DFT results

Within r²SCAN, CuCoSr2P2 (P-6m2) is found to have a bulk-to-shear modulus ratio of 1.48, a speed of sound (longitudinal) of 5.20 km/s, a transverse acoustic velocity of 3.10 km/s, an average sound velocity of 3.43 km/s, a Debye temperature (ΘD) of 371 K and a κ_min of 0.84 W/mK.

CoBa2Cl6 (P2_1/c) was studied in r2SCAN+U+rVV10, where its bulk-to-shear modulus ratio equals 2.47, its speed of sound (longitudinal) equals 3.98 km/s, its transverse acoustic velocity equals 2.04 km/s, its average sound velocity equals 2.29 km/s, its Debye temperature (ΘD) equals 230 K and its κ_min equals 0.51 W/mK.